Simulation summary

RuPt [P4/mmm, tetragonal]
functional: r2SCAN-L
volume of the unit cell: 29.35 Å³
number of atoms in the cell: 2

Cs$_4$ZrTiAs$_4$ [I222, orthorhombic]
functional: r2SCAN
conventional cell volume: 784.2 Å³
number of formula units Z: 2

YF$_3$ [P6$_3$/mmc, hexagonal]
functional: r2SCAN
unit cell volume (Z = 2): 92.32 Å³

Dy$_2$CoSi$_2$ [C2/m, monoclinic]
functional: r2SCAN
cell volume (Z = 4): 374.6 Å³